DFT results

We ran r2SCAN+SOC on KCrSnO4 (space group Pm) and found that its magnetic anisotropy constant is 0.098 MJ/m³ and its magnetic anisotropy energy is 0.063 meV per magnetic atom.

We ran r2SCAN+SOC on Sr3MnTiO7 (space group I4mm) and found that its magnetic anisotropy constant is 0.023 MJ/m³ and its magnetic anisotropy energy is 0.022 meV per magnetic atom.

When VCo2Pt8 (space group C2/m) is calculated with r2SCAN+SOC, the magnetic anisotropy constant is 4.68 MJ/m³, the magnetic anisotropy energy is 1.5 meV per magnetic atom, the magnetic anisotropy field is 38 T, the magnetic hardness parameter is 7.80, the bound on the energy product is 19 kJ/m³ and the spin magnetisation is 0.31 T.

When Ni12PtGa3 (space group P4/mmm) is calculated with r2SCAN+SOC, the magnetic anisotropy constant is -3.00 MJ/m³, the magnetic anisotropy energy is -0.26 meV per magnetic atom and the spin magnetisation is 0.37 T.